First-principles data

orthorhombic Y7Ni2Te2 (Imm2) by r²SCAN => local magnetic moment on Ni 0.03 Bohr magnetons